MoPt2Al (P4/mmm, No. 123) by DFT (LDA) → unit cell volume (4 atoms) 57.20 Å³
Mg2CdF6 (P-31m, No. 162) by DFT-PBEsol → volume of the conventional unit cell 110.4 Å³, number of formula units Z 1, volume per atom 12.27 Å³
CsRbSn2 (C2/c) by DFT (r2SCAN) → conventional cell volume 1500 Å³, number of formula units Z 8, volume per atom 46.88 Å³
Ag6Ga (C2/m, No. 12) by DFT (r2SCAN) → unit cell volume 239.2 Å³, number of formula units Z 2
In5NP3As (Cm, No. 8) by PET-OMat-S (machine-learned potential) → volume of the unit cell (Z = 2) 491.3 Å³
InLiSe (P4/mmm, No. 123) by PET-OMAD-S (machine-learned potential) → conventional cell volume 73.21 Å³, number of formula units Z 1, volume per atom 24.40 Å³
Yb4Ni8Sn3Pb (P4/mmm, No. 123) by PET-OMat-S (machine-learned potential) → unit cell volume (16 atoms) 273.7 Å³
WMo (P4/mmm) by EAM (force field) → cell volume V 94.75 Å³, number of atoms in the cell 6
Ba2Sr2Ti2Te3Se5 (P1, No. 1) by DFT (r2SCAN) → unit cell volume 474.4 Å³, number of formula units Z 1
BaSi2 (P6/mmm) by DFT (r2SCAN) → cell volume 76.13 Å³, number of formula units Z 1, volume per atom 25.38 Å³
Ag2CuAsTe4 (I-4, No. 82) by DFT-PBEsol → volume of the unit cell (Z = 2) 460.3 Å³
InAuO (Cmme, No. 67) by BLYP → volume of the unit cell (12 atoms) 281.9 Å³, volume per atom 23.49 Å³
Pb2Zn5S6Se (R3m, No. 160) by DFT (LDA) → unit-cell volume (hexagonal axes, 42 atoms) 931.0 Å³
Sr2Pt2In (C2/c, No. 15) by DFT (r2SCAN) → cell volume (Z = 4) 503.8 Å³, volume per atom 25.19 Å³
Co2Fe3(BO3)5 (C2/c, No. 15) by r2SCAN+U → unit cell volume (Z = 4) 891.0 Å³
Ag3Sb11 (Cm, No. 8) by TM → unit cell volume (28 atoms) 886.2 Å³, volume per atom 31.65 Å³